Simulation summary

tetragonal Pu2Ni4GaSi3 (space group P-4m2) by r2SCAN => Pu 6d contribution to N(EF) in states per eV per Pu atom 0.52, Pu 5f contribution to N(EF) in states per eV per Pu atom 2.11, Ni 3d contribution to N(EF) in states per eV per Ni atom 0.56, Ga 4s contribution to N(EF) in states per eV per Ga atom 0.025, Ga 4p contribution to N(EF) in states per eV per Ga atom 0.34, Si 3p contribution to N(EF) in states per eV per Si atom 0.31
orthorhombic Ba3ZnIn2 (space group Cmmm) by r2SCAN => Ba 5d contribution to N(EF) in states per eV per Ba atom 0.69, Zn 3d contribution to N(EF) in states per eV per Zn atom 0.004, In 5s contribution to N(EF) in states per eV per In atom 0.048, In 5p contribution to N(EF) in states per eV per In atom 0.85
tetragonal TaCo2Ru (space group P4/mmm) by r2SCAN => Ta 5d contribution to N(EF) in states per eV per Ta atom 0.25, Co 3d contribution to N(EF) in states per eV per Co atom 0.50, Ru 4d contribution to N(EF) in states per eV per Ru atom 0.70
orthorhombic Pd3Au2Bi (space group Cmmm) by r2SCAN => Pd 4d contribution to N(EF) in states per eV per Pd atom 0.31, Au 5d contribution to N(EF) in states per eV per Au atom 0.11, Bi 6s contribution to N(EF) in states per eV per Bi atom 0.063, Bi 6p contribution to N(EF) in states per eV per Bi atom 0.57
La6CuAl (space group I4/mmm) by r2SCAN => La 5d contribution to N(EF) in states per eV per La atom 1.00, La 4f contribution to N(EF) in states per eV per La atom 0.11, Cu 3d contribution to N(EF) in states per eV per Cu atom 0.18, Al 3p contribution to N(EF) in states per eV per Al atom 0.45
Pr2BiO2 (space group I4/mmm) by r2SCAN => Pr 5d contribution to N(EF) in states per eV per Pr atom 0.060, Bi 6s contribution to N(EF) in states per eV per Bi atom 0.012, Bi 6p contribution to N(EF) in states per eV per Bi atom 0.51, O 2p contribution to N(EF) in states per eV per O atom 0.014
trigonal LiBaCu2P2 (space group P-3m1) by r2SCAN => Ba 5d contribution to N(EF) in states per eV per Ba atom 0.30, Cu 3d contribution to N(EF) in states per eV per Cu atom 0.28, P 3p contribution to N(EF) in states per eV per P atom 0.69
cubic PuMgRuRh (space group F-43m) by r2SCAN => Pu 6d contribution to N(EF) in states per eV per Pu atom 0.35, Pu 5f contribution to N(EF) in states per eV per Pu atom 3.34, Ru 4d contribution to N(EF) in states per eV per Ru atom 0.65, Rh 4d contribution to N(EF) in states per eV per Rh atom 0.44